Fm-3m CoO(100) with a Fm-3m Pb(110) overlayer by r2SCAN+rVV10 => shortest film–substrate distance 2.85 Å, interface dipole potential 0.20 eV
P4_12_12 SiO2(001) with an I4/mmm Ba4As2O(001) overlayer by r2SCAN+rVV10 => shortest film–substrate distance 2.29 Å
Fm-3m MgO(100) with a Pnnm PtGe2(010) overlayer by r2SCAN+rVV10 => shortest film–substrate distance 2.20 Å, interface dipole potential 2.44 eV
Fm-3m K2Se(111) with a P4_2/mnm MoO2(100) overlayer by r2SCAN+rVV10 => shortest film–substrate distance 2.72 Å, interface dipole potential 2.84 eV
P4_12_12 TeO2(101) with an I-4 Ni3P(101) overlayer by r2SCAN+rVV10 => shortest film–substrate distance 1.87 Å, interface dipole potential -0.18 eV
P6/mmm HfB2(10-11) on Fd-3m MgRh2O4(110) by r2SCAN+rVV10 => shortest film–substrate distance 1.40 Å, interface dipole potential -0.0257 eV
R-3c Ga2O3(0001) with a P6_3/mmc Ru(10-11) overlayer, lattice match 2 by r2SCAN+rVV10 => shortest film–substrate distance 2.33 Å, interface dipole potential 0.514 eV
I4mm Pb2ZrTiO6(110) [perovskite (100)] with an I4/mmm NbGa3(001) overlayer by r2SCAN+rVV10 => shortest film–substrate distance 2.10 Å, interface dipole potential 0.83 eV